cassiterite (tin dioxide), N-Nb pair (NO–NbSn) / PBE0 (remark: N_O–Nb_Sn(+6) may not be converged; the host may rearrange around N_O–Nb_Sn(+6); N_O(+5) can rearrange into a lower defect; N_O(+5) may not be converged; the host may rearrange around N_O(+5)) / binding energy of the complex for N_O⁵⁺ + Nb_Sn⁺ → (N_O-Nb_Sn)⁶⁺ (> 0 is attractive): -0.27 eV
Mn2Rh5Cu [I4/mmm], at 4 GPa / r2SCAN (remark: not the ground state) / DOS near EF (about ±0.4 eV): 1.045 states/eV per atom / spin polarisation near the Fermi level: -4.77 % / largest local spin magnetic moment μ_spin: 3.600 Bohr magnetons
Ba2In6Sn [P-3m1, no. 164] / r2SCAN / mean Bader atomic volume of barium: 29.5 Å³ / mean Bader atomic volume of indium: 30.0 Å³ / mean Bader atomic volume of tin: 32.8 Å³
C4H6N11NaO2 [C2/c, no. 15] / r²SCAN+rVV10 / distance between the nearest oxygen and hydrogen atoms: 0.98 Å / distance between the nearest carbon and hydrogen atoms: 1.08 Å / nearest-neighbour spacing d(N–N): 1.29 Å / distance between the nearest carbon and nitrogen atoms: 1.31 Å / distance between the nearest sodium and oxygen atoms: 2.41 Å
C17H10Br2O4S [P-1, no. 2] / r²SCAN+rVV10 / distance between the nearest carbon and hydrogen atoms: 1.08 Å / distance between the nearest carbon and oxygen atoms: 1.23 Å / nearest-neighbour spacing d(C–C): 1.34 Å / distance between the nearest oxygen and sulfur atoms: 1.45 Å / distance between the nearest carbon and bromine atoms: 1.89 Å
WFe2Pt [P4/mmm] / r2SCAN / formation energy: 0.01 eV per atom
LiSmEuS3 [C2/m, no. 12] / HSE06 (remark: 4f levels left out) / calculated direct gap Eg^dir: 0.79 eV
SnSeTe [P-3m1], +3% biaxial strain in the (0001) plane, other dimensions held / HSE06 / calculated Eg: 0.00 eV
CaBe2N2 [I4/mcm, no. 140] / r2SCAN / elastic shear modulus: 70 GPa / modulus of elasticity in tension: 176 GPa
Ca2Mo3O8 [P-1] / r²SCAN+U / average electron effective mass: 19.00 m0
HfTaSi2As2 [P4mm, no. 99] / r2SCAN / interband contribution to ε2 at 3 eV: 25 / interband contribution to ε2 at 5 eV: 16
Cu3NbTe3S [R3m] / r²SCAN+rVV10 and r²SCAN / Raman shift of the strongest line: 212 1/cm / area fraction of the most intense Raman line in per cent: 41 / Raman scattering efficiency of the most intense mode: 7300 ×10⁻⁹ per cm per sr / summed Raman efficiency ΣS_i (all peaks): 18000 ×10⁻⁹ per cm per sr / mean ε∞: 8.71